DFT results

r²SCAN run on UNiOs in Imma finished: magnetic moment = 0.5 μB per atom